Computed values

| compound | space group | case | functional | remark | result |
|---|---|---|---|---|---|
| delafossite CuYO$_2$ | R$\bar{3}$m, no. 166 | $\mathrm{V_{O}}$ | DD-RSH-CAM | further charges may be stable | transition level above valence band (+2/+1) 1.40 eV; transition level below conduction band (+2/+1) 3.59 eV; transition level above valence band (+1/0) 1.85 eV; transition level below conduction band (+1/0) 3.14 eV |
| BaGe$_4$O$_9$ | P321, no. 150 | $\mathrm{V_{O}}$, 6g site at (0.25, 0.51, 0.33) | r2SCAN with HSE06 band edges | further charges may be stable | transition level above valence band (+2/0) 2.83 eV; transition level below conduction band (+2/0) 2.37 eV |
| moskvinite YNa$_2$KSi$_6$O$_{15}$ | - | $\mathrm{V_{K}}$ | HSE06 | further charges may be stable | transition level above valence band (0/-1) 0.70 eV; transition level below conduction band (0/-1) 6.01 eV |
| Sr$_4$As$_2$O | I4/mmm, no. 139 | $\mathrm{V_{As}}$ | DD-RSH-CAM | further charges may be stable | transition level above valence band (+3/+2) 0.24 eV; transition level below conduction band (+3/+2) 1.83 eV; transition level above valence band (+2/+1) 1.06 eV; transition level below conduction band (+2/+1) 1.01 eV; transition level above valence band (+1/0) 2.07 eV; transition level below conduction band (+1/0) 0.00 eV |
| SrAl$_2$S$_4$ (strontium aluminum sulfide) | Fddd, no. 70 | $\mathrm{Eu_{Sr}}$, 8a site at (0.12, 0.12, 0.12) | HSE06 | - | transition level above valence band (+1/0) 0.77 eV; transition level below conduction band (+1/0) 4.04 eV |
| Na$_2$LuMoO$_8$P | Ibca, no. 73 | $\mathrm{F_{O}}$, Wyckoff position 16f (0.04, 0.13, 0.77) | HSE06 | - | transition level above valence band (+1/0) 3.95 eV; transition level below conduction band (+1/0) 1.77 eV |
| monoclinic ZrO$_2$ | P2$_1$/c, no. 14 | $\mathrm{Ca_{Zr}}$–$\mathrm{Ga_{Zr}}$ complex | r2SCAN | the host may rearrange around Ca_Zr–Ga_Zr(0); the host may rearrange around Ca_Zr–Ga_Zr(-1); a level of Ca_Zr–Ga_Zr may be missing | transition level above valence band (0/-1) 0.13 eV |
| Ca$_5$MgTe$_6$ (calcium magnesium telluride) | C2/m, no. 12 | $\mathrm{Mg_{i}}$ | r2SCAN+rVV10 with HSE06 band edges | further charges may be stable | transition level above valence band (+2/+1) 1.37 eV; transition level below conduction band (+2/+1) 1.01 eV; transition level above valence band (+1/0) 2.30 eV; transition level below conduction band (+1/0) 0.07 eV |
| scheelite-type HfGeO$_4$ | - | $\mathrm{Ge_{i}}$ | DD-RSH-CAM | - | transition level above valence band (+4/+2) 4.35 eV; transition level below conduction band (+4/+2) 3.28 eV; transition level above valence band (+2/+1) 4.94 eV; transition level below conduction band (+2/+1) 2.69 eV; transition level above valence band (+1/0) 5.00 eV; transition level below conduction band (+1/0) 2.62 eV |
| rock-salt PbSe | Fm-3m | F on Se's site | r2SCAN+rVV10 with HSE06 band edges | further charges may be stable | transition level above valence band (+1/0) 0.72 eV; transition level below conduction band (+1/0) 0.00 eV |
| chalcopyrite AlCuS$_2$ | - | $\mathrm{Al_{i}}$ | HSE06 | further charges may be stable | transition level above valence band (+1/0) 2.49 eV; transition level below conduction band (+1/0) 0.67 eV; transition level above valence band (0/-1) 2.87 eV; transition level below conduction band (0/-1) 0.29 eV |
| NaAuI$_4$O$_{12}$ | P1, no. 1 | $\mathrm{V_{Au}}$ | r2SCAN with HSE06 band edges | further charges may be stable | transition level above valence band (+3/+1) 0.70 eV; transition level below conduction band (+3/+1) 2.90 eV; transition level above valence band (+1/-1) 2.24 eV; transition level below conduction band (+1/-1) 1.36 eV; transition level above valence band (-1/-3) 2.47 eV; transition level below conduction band (-1/-3) 1.13 eV |